Crystal; Symmetry; Method; Result
HgS; Fddd; r²SCAN+rVV10; "m*h,b 0.17 m_0; hole effective mass along the a axis 1.6 m_0; hole effective mass along c 2.8 m_0"
Mg4RbAsP2; P4/mmm, No. 123; r²SCAN+rVV10; "hole effective mass in the ab plane 1.3 m_0; hole effective mass along c 0.72 m_0"
Cu2GdLaO2S2; P4mm, No. 99; r2SCAN; "hole effective mass in the ab plane 0.88 m_0; hole effective mass along c 4.2 m_0"
KLi2ScCl6; R3; r2SCAN; "hole effective mass in the ab plane 8.8 m_0; hole effective mass along c 12 m_0"
Rb3GeSe3; C2/m, No. 12; r²SCAN+rVV10; "hole effective mass at 2° from the normal to the ab plane 0.86 m_0; m*h,b 1.4 m_0; valence-band hole effective mass at an angle of 2° to a 4.2 m_0"
Y3SBr7; P3m1; r²SCAN+rVV10; "hole effective mass in the ab plane 5.2 m_0; hole effective mass along c 0.87 m_0"
CaCu2O4; I41/amd; r2SCAN; "hole effective mass in the ab plane 3.0 m_0; hole effective mass along c 3.7 m_0"
Ca4AsSe2I; P2/m, No. 10; r²SCAN+rVV10; "m*h,b 0.24 m_0; hole eff. mass (15° from [101]) 1.7 m_0; hole eff. mass (15° from [10−1]) 2.5 m_0"
Sr2BiGaTe5 (strontium bismuth gallium telluride); Cmc2_1, No. 36; r²SCAN+rVV10; "hole effective mass along the a axis 0.37 m_0; hole effective mass along c 0.40 m_0; m*h,b 8.5 m_0"
Tl4SnS3 (thallium tin sulfide); P4/ncc, No. 130; r²SCAN+rVV10; "hole effective mass in the ab plane 0.42 m_0; hole effective mass along c 1.0 m_0"
NdCuS2 (neodymium copper sulfide); P2_1/c, No. 14; r2SCAN; "hole eff. mass (8° from [101]) 0.36 m_0; hole eff. mass (11° from [10−1]) 1.2 m_0; m*h,b 1.6 m_0"
Cs2Pb2NpS6; C2/m; r²SCAN+rVV10; "valence-band hole effective mass at an angle of 3° to a 0.80 m_0; m*h,b 0.85 m_0; hole effective mass at 3° from the normal to the ab plane 16 m_0"
C12H7Cl4NO2S; P-1, No. 2; r²SCAN+rVV10; hole eff. mass (9° from [10−1]) 18 m_0
FeSc7Cl12 (iron scandium chloride); R-3, No. 148; r2SCAN; "hole effective mass in the ab plane 3.8 m_0; hole effective mass along c 2.4 m_0"
C16H14CdN2O6; C2/c; r²SCAN+rVV10; "hole effective mass at 5° from the normal to the ab plane 1.4 m_0; m*h,b 2.5 m_0; valence-band hole effective mass at an angle of 5° to a 4.5 m_0"
Rb2NdPuTe4 (rubidium neodymium plutonium telluride); P2/m, No. 10; r²SCAN+rVV10; "valence-band hole effective mass at an angle of 4° to a 0.88 m_0; m*h,b 3.2 m_0; hole effective mass at 4° from the normal to the ab plane 9.9 m_0"
C7H8O3; P-1, No. 2; r²SCAN+rVV10; "hole eff. mass (5° from [10−1]) 2.6 m_0; hole effective mass at 17° from the b axis 8.1 m_0; hole eff. mass (19° from [1−11]) 22 m_0"
K2TlNbO4 (potassium thallium niobium oxide); Fmm2, No. 42; r2SCAN; "m*h,b 1.3 m_0; hole effective mass along c 2.8 m_0; hole effective mass along the a axis 3.0 m_0"
FeWO4 (iron tungsten oxide); Pbcn, No. 60; r²SCAN+U; "m*h,b 36 m_0; hole effective mass along the a axis 44 m_0"
Ag2BaGeS4; I-42m, No. 121; r2SCAN; "hole effective mass in the ab plane 0.50 m_0; hole effective mass along c 0.90 m_0"
C8H8K2O8Zn; C2/c, No. 15; r²SCAN+rVV10; "effective hole mass mh parallel to [10−1] 5.8 m_0; hole eff. mass (14° from [101]) 40 m_0"
La4As2O3S6; Iba2, No. 45; r2SCAN; "hole effective mass along c 1.5 m_0; hole effective mass along the a axis 2.1 m_0; m*h,b 3.9 m_0"